First-principles data

Mg3Pd2Ga9 [Immm] by r²SCAN (remark: metallic, and in good metals electrons carry most of the heat) => B/G ratio 2.44, longitudinal elastic wave velocity (v$_{l}$) 4.49 km s⁻¹, S-wave velocity V$_{S}$ 2.31 km s⁻¹, mean sound velocity v$_{m}$ 2.59 km s⁻¹, Θ$_{D}$ 299 K, minimum lattice thermal conductivity κ$_{min}$ 0.77 W/(m K)
TiSiO$_{4}$ (010) [Cmmm], t$_{film}$ = 6.3 Å by r²SCAN => surface electron affinity (EA) 6.21 eV
Sc3Al2GaN6 [P3m1] by LDA (remark: doubtful: it includes the strain energy of another functional's geometry) => ΔH$_{f}$ -1.61 eV atom⁻¹
amorphous Si50B22Y18Al10 oxide by r2SCAN+rVV10 (remark: a learned potential made the glass) => electronic dielectric constant ε$_{el}$ 2.52, static dielectric constant 7.00